First-principles data

With r2SCAN, we obtain for ZrNiZnIn in No. 216 an energy above the convex hull of 81 meV/atom, a cohesive energy E_c of 3.89 eV atom⁻¹, a density of states at the Fermi level of 0.37 per eV per atom, an unrenormalized Sommerfeld coefficient γ_0 of 3.48 mJ/(mol K²) and a crystal density of 8.34 g/cm^3.

Calculations on AuAl alloyed with Cu at 4 of 12 Au positions with r2SCAN (remark: it fails the test of stability) yield a volumetric change from elements to compound of 1.38 %, a Δ_fH of -0.3124 eV/atom and a reaction energy for formation from competing phases of 0.0735 eV/atom.

Calculations on Nb5Rh4Au in No. 123 with r2SCAN yield an energy above the convex hull of 7 meV/atom, a cohesive energy E_c of 6.13 eV atom⁻¹, a density of states at the Fermi level of 0.82 per eV per atom, an unrenormalized Sommerfeld coefficient γ_0 of 19.3 mJ/(mol K²), a crystal density of 11.16 g/cm^3 and an energy of formation including the spin-orbit interaction of -0.401 eV atom⁻¹.

With r2SCAN, we obtain for Ag3Al in No. 187 a frequency of the lowest Γ-point optical mode (negative values denote imaginary frequencies) of 59.91 1/cm, a directionally averaged linear coefficient of thermal expansion (CTE) at 300 K of 18.20 ×10⁻⁶ K⁻¹, a linear thermal expansion coefficient perpendicular to the c axis at 300 K of 19.78 ×10⁻⁶ K⁻¹, a linear thermal expansion coefficient parallel to the c axis at 300 K of 15.05 ×10⁻⁶ K⁻¹, an average Grüneisen parameter at 300 K of 2.425 and a Cp (300 K) of 100.08 J/(mol K). Experiment gives Ag3Al (P4332) a heat capacity of 100 J/(mol K) (290 to 373 K, mean over 17-100 C). Experiment gives Ag3Al (cubic) a linear thermal expansion coefficient of 21.1 10⁻⁶/K (298 K).

Calculations on LaCdSbO in No. 129 with r2SCAN yield a phonon entropy S_ph(50 K) of 24.0 J/(mol K), a phonon entropy S_ph(100 K) of 61.2 J/(mol K), a phonon entropy S_ph(200 K) of 115.2 J/(mol K), a phonon entropy S_ph(298 K) of 151.6 J/(mol K), a phonon entropy S_ph(600 K) of 218.8 J/(mol K) and a phonon entropy S_ph(1000 K) of 269.2 J/(mol K).

With r2SCAN, we obtain for Cu2InAlSe2S2 in No. 5 a Cv (T = 50 K) of 61.6 J/(mol K), a Cv (T = 100 K) of 116.8 J/(mol K), a Cv (T = 200 K) of 166.4 J/(mol K), a Cv (T = 298 K) of 183.2 J/(mol K), a Cv (T = 600 K) of 195.2 J/(mol K) and a Cv (T = 1000 K) of 197.6 J/(mol K).

With r2SCAN, we obtain for Ir2InSi2 in No. 139 an energy above the convex hull of 40 meV/atom, a cohesive energy E_c of 5.76 eV atom⁻¹, a density of states at the Fermi level of 0.29 per eV per atom, an unrenormalized Sommerfeld coefficient γ_0 of 3.45 mJ/(mol K²), a crystal density of 11.54 g/cm^3 and an energy of formation including the spin-orbit interaction of -0.540 eV atom⁻¹.

With PBEsol+DMFT, we obtain for NbMoAlC in P-3m1 a Sommerfeld constant of 4.132 mJ/(mol K²).

Calculations on ThNiSnH2 in No. 194 with r2SCAN yield an energy above the convex hull of 0.0 meV/atom, a cohesive energy E_c of 4.30 eV atom⁻¹, a density of states at the Fermi level of 0.09 per eV per atom, an unrenormalized Sommerfeld coefficient γ_0 of 1.10 mJ/(mol K²), a crystal density of 9.74 g/cm^3 and an energy of formation including the spin-orbit interaction of -0.589 eV atom⁻¹.

Calculations on RbCeBeSe4 in No. 11 with r2SCAN+rVV10 yield an energy above the convex hull of 59 meV/atom, a cohesive energy E_c of 4.22 eV atom⁻¹, a density of states at the Fermi level of 0.32 per eV per atom, an unrenormalized Sommerfeld coefficient γ_0 of 5.25 mJ/(mol K²) and a crystal density of 4.91 g/cm^3.

Calculations on Ca2PdGe in No. 38 with r2SCAN yield an energy above the convex hull of 79 meV/atom, a cohesive energy E_c of 3.74 eV atom⁻¹, a density of states at the Fermi level of 0.57 per eV per atom, an unrenormalized Sommerfeld coefficient γ_0 of 5.36 mJ/(mol K²) and a crystal density of 4.28 g/cm^3.

With r2SCAN+rVV10, we obtain for amorphous Sn17.4In6.7W6Zn3.4O66.4 (remark: a learned potential made the glass) a phonon entropy at 300 K of 2.53 k_B per atom and a zero-point energy per atom of 68.2 meV/atom.

With r2SCAN, we obtain for TiV3C in No. 62 an energy above the convex hull of 83 meV/atom, a cohesive energy E_c of 5.60 eV atom⁻¹, a density of states at the Fermi level of 0.68 per eV per atom, an unrenormalized Sommerfeld coefficient γ_0 of 7.95 mJ/(mol K²) and a crystal density of 5.88 g/cm^3.

Calculations on Ba2CaUO6 in No. 14 with r2SCAN yield a Cv (T = 50 K) of 56 J/(mol K), a Cv (T = 100 K) of 116 J/(mol K), a Cv (T = 200 K) of 183 J/(mol K), a Cv (T = 298 K) of 212 J/(mol K), a Cv (T = 600 K) of 238 J/(mol K) and a Cv (T = 1000 K) of 245 J/(mol K).

With r2SCAN, we obtain for ZrTi2Ge in No. 63 an energy above the convex hull of 95 meV/atom, a cohesive energy E_c of 5.26 eV atom⁻¹, a density of states at the Fermi level of 0.92 per eV per atom, an unrenormalized Sommerfeld coefficient γ_0 of 8.64 mJ/(mol K²) and a crystal density of 5.93 g/cm^3.

Calculations on Sc2ZnB6 in No. 55 with r2SCAN yield an energy above the convex hull of 30 meV/atom, a cohesive energy E_c of 5.76 eV atom⁻¹, a density of states at the Fermi level of 0.19 per eV per atom, an unrenormalized Sommerfeld coefficient γ_0 of 3.96 mJ/(mol K²) and a crystal density of 4.23 g/cm^3.

Calculations on TaRu2In in No. 123 with PBEsol+DMFT yield a Sommerfeld constant of 3.256 mJ/(mol K²).

Calculations on Ni3Ga in No. 139 with PBEsol+DMFT yield a Sommerfeld constant of 15.320 mJ/(mol K²). Experiment gives Ni3Ga (Cu3Au type, Pm-3m) a Sommerfeld coefficient of 24 mJ/(mol K²).

Calculations on CrMoB3 in No. 38 (superlattice, 1/1 stacking) with PBEsol+DMFT yield a Sommerfeld constant of 13.660 mJ/(mol K²).

Calculations on Ir4PdIn5 in No. 123 with r2SCAN yield an energy above the convex hull of 48 meV/atom, a cohesive energy E_c of 4.70 eV atom⁻¹, a density of states at the Fermi level of 0.30 per eV per atom, an unrenormalized Sommerfeld coefficient γ_0 of 7.0 mJ/(mol K²), a crystal density of 14.25 g/cm^3 and an energy of formation including the spin-orbit interaction of -0.217 eV atom⁻¹.

Calculations on Fe2CoPd5 in Pbam with r2SCAN yield an energy above the convex hull of 36 meV/atom, a cohesive energy E_c of 4.44 eV atom⁻¹, a density of states at the Fermi level of 0.46 per eV per atom, an unrenormalized Sommerfeld coefficient γ_0 of 8.72 mJ/(mol K²) and a crystal density of 10.5 g/cm^3.

With r2SCAN, we obtain for HfFe4Sn in No. 216 an energy above the convex hull of 14 meV/atom, a cohesive energy E_c of 4.83 eV atom⁻¹, a density of states at the Fermi level of 1.14 per eV per atom, an unrenormalized Sommerfeld coefficient γ_0 of 16.08 mJ/(mol K²), a crystal density of 9.80 g/cm^3 and an energy of formation including the spin-orbit interaction of -0.120 eV atom⁻¹.

Calculations on Au3Sb in No. 62 with r2SCAN yield an energy above the convex hull of 69 meV/atom, a cohesive energy E_c of 3.16 eV atom⁻¹, a density of states at the Fermi level of 0.31 per eV per atom, an unrenormalized Sommerfeld coefficient γ_0 of 2.92 mJ/(mol K²), a crystal density of 14.26 g/cm^3 and an energy of formation including the spin-orbit interaction of 0.050 eV atom⁻¹.

Calculations on Sr2Rh4GeSb3 in No. 115 with r2SCAN yield an energy above the convex hull of 34 meV/atom, a cohesive energy E_c of 4.45 eV atom⁻¹, a density of states at the Fermi level of 0.61 per eV per atom, an unrenormalized Sommerfeld coefficient γ_0 of 14.4 mJ/(mol K²), a crystal density of 8.01 g/cm^3 and an energy of formation including the spin-orbit interaction of -0.763 eV atom⁻¹.

Calculations on La2Pd5Si in No. 107 with r2SCAN yield an energy above the convex hull of 78 meV/atom, a cohesive energy E_c of 4.96 eV atom⁻¹, a density of states at the Fermi level of 0.11 per eV per atom, an unrenormalized Sommerfeld coefficient γ_0 of 2.08 mJ/(mol K²) and a crystal density of 8.38 g/cm^3.

With r2SCAN+rVV10, harmonic, at constant volume, we obtain for NaSn4Se5 in No. 87 a r2SCAN harmonic phonon heat capacity at 298 K of 244 J/(mol K).

With r2SCAN+U, we obtain for Cs2KVF6 in No. 166 a phonon entropy S_ph(50 K) of 50 J/(mol K), a phonon entropy S_ph(100 K) of 127 J/(mol K), a phonon entropy S_ph(200 K) of 249 J/(mol K), a phonon entropy S_ph(298 K) of 334 J/(mol K), a phonon entropy S_ph(600 K) of 498 J/(mol K) and a phonon entropy S_ph(1000 K) of 623 J/(mol K).

With r2SCAN, we obtain for LaMg2SnN in No. 123 an energy above the convex hull of 96 meV/atom, a cohesive energy E_c of 3.85 eV atom⁻¹, a density of states at the Fermi level of 0.07 per eV per atom, an unrenormalized Sommerfeld coefficient γ_0 of 0.80 mJ/(mol K²), a crystal density of 5.13 g/cm^3 and an energy of formation including the spin-orbit interaction of -0.769 eV atom⁻¹.

With PBEsol+DMFT, we obtain for MgHfFe4 in F-43m a Sommerfeld constant of 99.12 mJ/(mol K²).

With r2SCAN, we obtain for Ca4AlSi3 in No. 25 an energy above the convex hull of 11 meV/atom, a cohesive energy E_c of 3.78 eV atom⁻¹, a density of states at the Fermi level of 0.22 per eV per atom, an unrenormalized Sommerfeld coefficient γ_0 of 4.16 mJ/(mol K²) and a crystal density of 2.27 g/cm^3.

Calculations on the (100) surface of NiAuSn2 in Pmmn (3.8 Å film) with PBEsol+DMFT yield a Sommerfeld constant of 6.164 mJ/(mol K²).

Calculations on CuGe12Si16P3 in No. 1 with r2SCAN, harmonic, at constant volume yield a r2SCAN harmonic phonon heat capacity at 298 K of 678 J/(mol K).